| formula | symmetry | case | method | remark | result |
|---|---|---|---|---|---|
| Ag2MgP2S6 | C2/c | free holes | HSE06+SOC | - | 900 K Seebeck coefficient when doped to 1e+18 carriers per cubic centimeter 771 uV/K; 900 K Seebeck coefficient when doped to 1e+19 carriers per cubic centimeter 573 uV/K; 900 K Seebeck coefficient when doped to 1e+20 carriers per cubic centimeter 376 uV/K; 900 K Seebeck coefficient when doped to 1e+21 carriers per cubic centimeter 187 uV/K |
| pyrochlore Bi2Pt2O7 | - | free holes | r2SCAN+SOC | The undoped crystal's own electrons and holes change the coefficient by 10 μV/K or more up to 10¹⁸ per cm³ at 600 K and up to 10¹⁹ at 900 K, and the second set's often at heavier doping and lower temperature too. Those values hang on the gap, and on giving electrons and holes the same relaxation time. r2SCAN usually makes a gap too narrow. HSE06 gives these bands a gap of 1.83 eV | 900 K Seebeck coefficient when doped to 1e+18 carriers per cubic centimeter 255 uV/K; 900 K Seebeck coefficient when doped to 1e+19 carriers per cubic centimeter 384 uV/K; 900 K Seebeck coefficient when doped to 1e+20 carriers per cubic centimeter 285 uV/K; 900 K Seebeck coefficient when doped to 1e+21 carriers per cubic centimeter 123 uV/K |
| AgPSe3F6 | C2/m | electrons | HSE06+SOC | - | 900 K Seebeck coefficient when doped to 1e+18 carriers per cubic centimeter -737 uV/K; 900 K Seebeck coefficient when doped to 1e+19 carriers per cubic centimeter -538 uV/K; 900 K Seebeck coefficient when doped to 1e+20 carriers per cubic centimeter -341 uV/K; 900 K Seebeck coefficient when doped to 1e+21 carriers per cubic centimeter -154 uV/K |
| AgMg2GaS4 | I-42m | electrons | HSE06+SOC | - | 900 K Seebeck coefficient when doped to 1e+18 carriers per cubic centimeter -456 uV/K; 900 K Seebeck coefficient when doped to 1e+19 carriers per cubic centimeter -262 uV/K; 900 K Seebeck coefficient when doped to 1e+20 carriers per cubic centimeter -101 uV/K |
| alpha-Ga2O3 | R-3c | holes | r2SCAN+SOC | - | 900 K Seebeck coefficient when doped to 1e+18 carriers per cubic centimeter 881 uV/K; 900 K Seebeck coefficient when doped to 1e+19 carriers per cubic centimeter 683 uV/K; 900 K Seebeck coefficient when doped to 1e+20 carriers per cubic centimeter 485 uV/K; 900 K Seebeck coefficient when doped to 1e+21 carriers per cubic centimeter 290 uV/K |
| SrMg2Bi2 | P-3m1 | free holes | HSE06+SOC | - | 900 K Seebeck coefficient when doped to 1e+18 carriers per cubic centimeter 73 uV/K; 900 K Seebeck coefficient when doped to 1e+19 carriers per cubic centimeter 317 uV/K; 900 K Seebeck coefficient when doped to 1e+20 carriers per cubic centimeter 158 uV/K |
| Na2ZnGeO4 | Pc | electrons | r2SCAN+SOC | - | 900 K Seebeck coefficient when doped to 1e+18 carriers per cubic centimeter -514 uV/K; 900 K Seebeck coefficient when doped to 1e+19 carriers per cubic centimeter -318 uV/K; 900 K Seebeck coefficient when doped to 1e+20 carriers per cubic centimeter -140 uV/K |
| K2AuP | Cmcm | holes | r2SCAN+SOC | The undoped crystal's own electrons and holes change the coefficient by 10 μV/K or more up to 10¹⁹ per cm³ at 900 K, and the second set's often at heavier doping and lower temperature too. Those values hang on the gap, and on giving electrons and holes the same relaxation time. r2SCAN usually makes a gap too narrow. HSE06 gives these bands a gap of 1.41 eV | 900 K Seebeck coefficient when doped to 1e+18 carriers per cubic centimeter 185 uV/K; 900 K Seebeck coefficient when doped to 1e+19 carriers per cubic centimeter 576 uV/K; 900 K Seebeck coefficient when doped to 1e+20 carriers per cubic centimeter 389 uV/K; 900 K Seebeck coefficient when doped to 1e+21 carriers per cubic centimeter 195 uV/K |
| Ba5As2O2 | Ima2 | conduction electrons | HSE06+SOC | - | 900 K Seebeck coefficient when doped to 1e+18 carriers per cubic centimeter -554 uV/K; 900 K Seebeck coefficient when doped to 1e+19 carriers per cubic centimeter -361 uV/K; 900 K Seebeck coefficient when doped to 1e+20 carriers per cubic centimeter -196 uV/K; 900 K Seebeck coefficient when doped to 1e+21 carriers per cubic centimeter -79 uV/K |
| In7AlAs8 | F-43m | holes | HSE06+SOC | - | 900 K Seebeck coefficient when doped to 1e+18 carriers per cubic centimeter 312 uV/K; 900 K Seebeck coefficient when doped to 1e+19 carriers per cubic centimeter 429 uV/K; 900 K Seebeck coefficient when doped to 1e+20 carriers per cubic centimeter 246 uV/K; 900 K Seebeck coefficient when doped to 1e+21 carriers per cubic centimeter 100 uV/K |
| Ba3WO6 | Fm-3m | conduction electrons | HSE06+SOC | - | 900 K Seebeck coefficient when doped to 1e+18 carriers per cubic centimeter -705 uV/K; 900 K Seebeck coefficient when doped to 1e+19 carriers per cubic centimeter -506 uV/K; 900 K Seebeck coefficient when doped to 1e+20 carriers per cubic centimeter -311 uV/K; 900 K Seebeck coefficient when doped to 1e+21 carriers per cubic centimeter -134 uV/K |
| Bi6O8S | R-3 | conduction electrons | r2SCAN+SOC | - | 900 K Seebeck coefficient when doped to 1e+18 carriers per cubic centimeter -658 uV/K; 900 K Seebeck coefficient when doped to 1e+19 carriers per cubic centimeter -460 uV/K; 900 K Seebeck coefficient when doped to 1e+20 carriers per cubic centimeter -265 uV/K; 900 K Seebeck coefficient when doped to 1e+21 carriers per cubic centimeter -89 uV/K |
| GaAlF6 | R-3 | electrons | r2SCAN+SOC | - | 900 K Seebeck coefficient when doped to 1e+18 carriers per cubic centimeter -567 uV/K; 900 K Seebeck coefficient when doped to 1e+19 carriers per cubic centimeter -369 uV/K; 900 K Seebeck coefficient when doped to 1e+20 carriers per cubic centimeter -183 uV/K |
| PbFCl-type SrBrF | - | free holes | HSE06+SOC | - | 900 K Seebeck coefficient when doped to 1e+18 carriers per cubic centimeter 813 uV/K; 900 K Seebeck coefficient when doped to 1e+19 carriers per cubic centimeter 615 uV/K; 900 K Seebeck coefficient when doped to 1e+20 carriers per cubic centimeter 418 uV/K; 900 K Seebeck coefficient when doped to 1e+21 carriers per cubic centimeter 232 uV/K |
| Ba2SrSnO | Imma | free holes | r2SCAN+SOC | The undoped crystal's own electrons and holes change the coefficient by 10 μV/K or more up to 10¹⁹ per cm³ at 300 K, up to 10²⁰ at 600 K and up to 10²⁰ at 900 K, and the second set's often at heavier doping and lower temperature too. Those values, of which some even have their sign reversed, hang on the overlap, and on giving electrons and holes the same relaxation time. r2SCAN can close a real gap. HSE06 gives these bands no gap | 900 K Seebeck coefficient when doped to 1e+18 carriers per cubic centimeter 12 uV/K; 900 K Seebeck coefficient when doped to 1e+19 carriers per cubic centimeter 24 uV/K; 900 K Seebeck coefficient when doped to 1e+20 carriers per cubic centimeter 97 uV/K; 900 K Seebeck coefficient when doped to 1e+21 carriers per cubic centimeter 82 uV/K |
| RbSr4(BO3)3 | Ama2 | conduction electrons | r2SCAN+SOC | - | 900 K Seebeck coefficient when doped to 1e+18 carriers per cubic centimeter -545 uV/K; 900 K Seebeck coefficient when doped to 1e+19 carriers per cubic centimeter -348 uV/K; 900 K Seebeck coefficient when doped to 1e+20 carriers per cubic centimeter -165 uV/K |
| Hf3ZrO8 | P-1 | conduction electrons | r2SCAN+SOC | - | 900 K Seebeck coefficient when doped to 1e+18 carriers per cubic centimeter -743 uV/K; 900 K Seebeck coefficient when doped to 1e+19 carriers per cubic centimeter -545 uV/K; 900 K Seebeck coefficient when doped to 1e+20 carriers per cubic centimeter -348 uV/K; 900 K Seebeck coefficient when doped to 1e+21 carriers per cubic centimeter -164 uV/K |
| GaSiTe | R-3m | free holes | r2SCAN+SOC | The undoped crystal's own electrons and holes change the coefficient by 10 μV/K or more up to 10¹⁸ per cm³ at 900 K, and the second set's often at heavier doping and lower temperature too. Those values hang on the gap, and on giving electrons and holes the same relaxation time. r2SCAN usually makes a gap too narrow. HSE06 gives these bands a gap of 1.08 eV | 900 K Seebeck coefficient when doped to 1e+18 carriers per cubic centimeter 277 uV/K; 900 K Seebeck coefficient when doped to 1e+19 carriers per cubic centimeter 315 uV/K; 900 K Seebeck coefficient when doped to 1e+20 carriers per cubic centimeter 145 uV/K |
| stannite Cu2CdGeTe4 | - | free holes | HSE06+SOC | - | 900 K Seebeck coefficient when doped to 1e+18 carriers per cubic centimeter 8 uV/K; 900 K Seebeck coefficient when doped to 1e+19 carriers per cubic centimeter 322 uV/K; 900 K Seebeck coefficient when doped to 1e+20 carriers per cubic centimeter 203 uV/K; 900 K Seebeck coefficient when doped to 1e+21 carriers per cubic centimeter 82 uV/K |
| Cd2OS | I-42d | electrons | HSE06+SOC | - | 900 K Seebeck coefficient when doped to 1e+18 carriers per cubic centimeter -404 uV/K; 900 K Seebeck coefficient when doped to 1e+19 carriers per cubic centimeter -215 uV/K; 900 K Seebeck coefficient when doped to 1e+20 carriers per cubic centimeter -77 uV/K |
| KCd(NO2)3 | R3 | conduction electrons | r2SCAN+SOC | The electrons are so heavy that they may hop rather than move in bands, which the calculation assumes | 900 K Seebeck coefficient when doped to 1e+18 carriers per cubic centimeter -884 uV/K; 900 K Seebeck coefficient when doped to 1e+19 carriers per cubic centimeter -686 uV/K; 900 K Seebeck coefficient when doped to 1e+20 carriers per cubic centimeter -488 uV/K; 900 K Seebeck coefficient when doped to 1e+21 carriers per cubic centimeter -288 uV/K |
| SiPN3 | P2_1 | conduction electrons | r2SCAN+SOC | - | 900 K Seebeck coefficient when doped to 1e+18 carriers per cubic centimeter -745 uV/K; 900 K Seebeck coefficient when doped to 1e+19 carriers per cubic centimeter -547 uV/K; 900 K Seebeck coefficient when doped to 1e+20 carriers per cubic centimeter -351 uV/K; 900 K Seebeck coefficient when doped to 1e+21 carriers per cubic centimeter -174 uV/K |
| Ba2Zr7O16 | R-3 | holes | HSE06+SOC | - | 900 K Seebeck coefficient when doped to 1e+18 carriers per cubic centimeter 805 uV/K; 900 K Seebeck coefficient when doped to 1e+19 carriers per cubic centimeter 607 uV/K; 900 K Seebeck coefficient when doped to 1e+20 carriers per cubic centimeter 410 uV/K; 900 K Seebeck coefficient when doped to 1e+21 carriers per cubic centimeter 220 uV/K |
| Ag2TeS3 | Cc | free holes | r2SCAN+SOC | - | 900 K Seebeck coefficient when doped to 1e+18 carriers per cubic centimeter 782 uV/K; 900 K Seebeck coefficient when doped to 1e+19 carriers per cubic centimeter 589 uV/K; 900 K Seebeck coefficient when doped to 1e+20 carriers per cubic centimeter 392 uV/K; 900 K Seebeck coefficient when doped to 1e+21 carriers per cubic centimeter 203 uV/K |
| TiNiSi-type TiPtGe | - | conduction electrons | r2SCAN+SOC | The undoped crystal's own electrons and holes change the coefficient by 10 μV/K or more up to 10²⁰ per cm³ at 300 K, up to 10²¹ at 600 K and up to 10²¹ at 900 K, and the second set's often at heavier doping and lower temperature too. Those values, of which some even have their sign reversed, hang on the overlap, and on giving electrons and holes the same relaxation time. HSE06 gives these bands no gap | 900 K Seebeck coefficient when doped to 1e+18 carriers per cubic centimeter 12 uV/K; 900 K Seebeck coefficient when doped to 1e+19 carriers per cubic centimeter 11 uV/K; 900 K Seebeck coefficient when doped to 1e+20 carriers per cubic centimeter 5 uV/K; 900 K Seebeck coefficient when doped to 1e+21 carriers per cubic centimeter -39 uV/K |
| Ca2Pd(PO4)2 | C2/m | holes | r2SCAN+SOC | The holes are so heavy that they may hop rather than move in bands, which the calculation assumes | 900 K Seebeck coefficient when doped to 1e+18 carriers per cubic centimeter 816 uV/K; 900 K Seebeck coefficient when doped to 1e+19 carriers per cubic centimeter 618 uV/K; 900 K Seebeck coefficient when doped to 1e+20 carriers per cubic centimeter 419 uV/K; 900 K Seebeck coefficient when doped to 1e+21 carriers per cubic centimeter 217 uV/K |
| BaSi6ON8 | Imm2 | free holes | r2SCAN+SOC | - | 900 K Seebeck coefficient when doped to 1e+18 carriers per cubic centimeter 821 uV/K; 900 K Seebeck coefficient when doped to 1e+19 carriers per cubic centimeter 623 uV/K; 900 K Seebeck coefficient when doped to 1e+20 carriers per cubic centimeter 424 uV/K; 900 K Seebeck coefficient when doped to 1e+21 carriers per cubic centimeter 227 uV/K |
| PbReO4Cl | Pmn2_1 | free holes | HSE06+SOC | - | 900 K Seebeck coefficient when doped to 1e+18 carriers per cubic centimeter 789 uV/K; 900 K Seebeck coefficient when doped to 1e+19 carriers per cubic centimeter 591 uV/K; 900 K Seebeck coefficient when doped to 1e+20 carriers per cubic centimeter 393 uV/K; 900 K Seebeck coefficient when doped to 1e+21 carriers per cubic centimeter 200 uV/K |
| CaAg2MgF6 | P2_1/c | free holes | r2SCAN+SOC | The holes are so heavy that they may hop rather than move in bands, which the calculation assumes | 900 K Seebeck coefficient when doped to 1e+18 carriers per cubic centimeter 929 uV/K; 900 K Seebeck coefficient when doped to 1e+19 carriers per cubic centimeter 731 uV/K; 900 K Seebeck coefficient when doped to 1e+20 carriers per cubic centimeter 533 uV/K; 900 K Seebeck coefficient when doped to 1e+21 carriers per cubic centimeter 335 uV/K |
| CaZn3O4 | Amm2 | electrons | r2SCAN+SOC | - | 900 K Seebeck coefficient when doped to 1e+18 carriers per cubic centimeter -467 uV/K; 900 K Seebeck coefficient when doped to 1e+19 carriers per cubic centimeter -273 uV/K; 900 K Seebeck coefficient when doped to 1e+20 carriers per cubic centimeter -109 uV/K |
| Ba2SrS3 | Immm | conduction electrons | HSE06+SOC | - | 900 K Seebeck coefficient when doped to 1e+18 carriers per cubic centimeter -640 uV/K; 900 K Seebeck coefficient when doped to 1e+19 carriers per cubic centimeter -442 uV/K; 900 K Seebeck coefficient when doped to 1e+20 carriers per cubic centimeter -249 uV/K; 900 K Seebeck coefficient when doped to 1e+21 carriers per cubic centimeter -90 uV/K |
| Ba2DySbO6 | Fm-3m | electrons | HSE06 hybrid DFT | - | 900 K Seebeck coefficient when doped to 1e+18 carriers per cubic centimeter -524 uV/K; 900 K Seebeck coefficient when doped to 1e+19 carriers per cubic centimeter -329 uV/K; 900 K Seebeck coefficient when doped to 1e+20 carriers per cubic centimeter -162 uV/K |